Simulation summary

At the GGA-PBEsol level, Ir3Nb2 (I4/mmm, No. 139) shows a volume of the conventional unit cell (10 atoms) of 157.6 Å³. According to Stillinger-Weber (force field), Hg8S6SeTe (R3m, No. 160) has a volume of the conventional unit cell (hexagonal axes) of 1266 Å³, a number of formula units Z of 3 and a volume per atom of 26.37 Å³. According to HSE, Bi3Sb2Se (C2/m, No. 12) has a unit cell volume (12 atoms) of 364.6 Å³. According to revPBE0+SOC, SnCs2F6 (P-3m1, No. 164) has a unit cell volume of 196.9 Å³ and a number of atoms in the cell of 9. At the PET-MAD-S 1.6 (machine-learned potential) level, YCd (Pm-3m, No. 221) shows a cell volume V (Z = 1) of 52.21 Å³. According to r²SCAN, TcO5S (C2/c, No. 15) has a unit cell volume of 686.6 Å³ and a number of formula units Z of 8. At the r²SCAN level, Pd4NaSb2 (R-3m, No. 166) shows a cell volume (hexagonal axes) of 418.3 Å³ and a number of formula units Z of 3. According to r2SCAN+D3(BJ)-ATM+SOC, GaAu2AlBa (I-4m2, No. 119) has a volume of the unit cell (Z = 2) of 226.3 Å³. According to GGA-PBEsol, PtNa2P (Cmcm, No. 63) has a unit cell volume (Z = 4) of 318.9 Å³. According to rev-vdW-DF2, monoclinic Al2SrO4 has a unit cell volume (Z = 4) of 386.4 Å³. At the r²SCAN level, Hf2Eu2O5S2 (I4/mmm, No. 139) shows a conventional cell volume (22 atoms) of 374.2 Å³. According to MACE-MPA-0 (machine-learned potential), Ti4CdAlC2 (P-6m2) has a unit cell volume (Z = 1) of 115.8 Å³. At the r²SCAN level, Sr6ScAlB6O18 (R-3, No. 148) shows a conventional cell volume (hexagonal axes, 96 atoms) of 1130 Å³. According to PBE+U, LiV6O15 (Cm) has a unit-cell volume (44 atoms) of 565.0 Å³. At the PET-OMat-S (machine-learned potential) level, Ni2PdPtSi4 (Pm, No. 6) shows a cell volume of 109.1 Å³ and a number of formula units Z of 1. At the HSE level, HgCd2S2Se (Cmc2_1, No. 36) shows a unit-cell volume (24 atoms) of 642.4 Å³. According to BEEF-vdW, MoNbSe2Te2 (P3m1) has a unit cell volume of 148.9 Å³ and a number of atoms in the cell of 6. At the r²SCAN level, LiK2PO4 (C2/m, No. 12) shows a volume of the conventional unit cell of 438.7 Å³ and a number of formula units Z of 4. According to r²SCAN, Co5Zr4Y (P4/mmm, No. 123) has a unit cell volume of 170.7 Å³ and a number of atoms in the cell of 10. According to PET-OMat-S (machine-learned potential), IrPu2 (P-62m, No. 189) has a unit-cell volume (9 atoms) of 209.3 Å³. At the r2SCAN+rVV10 level, IrSHSe (P3m1, No. 156) shows a cell volume V of 65.72 Å³ and a number of formula units Z of 1. According to PET-OMat-S (machine-learned potential), Cd3Hg3Se5Te (P3m1) has a volume of the conventional unit cell (Z = 1) of 376.3 Å³. At the r²SCAN level, Pt2TiSc (P-1, No. 2) shows a volume of the conventional unit cell (16 atoms) of 274.2 Å³. At the LDA level, Al2CoIr (P4/mmm, No. 123) shows a cell volume (Z = 1) of 48.21 Å³.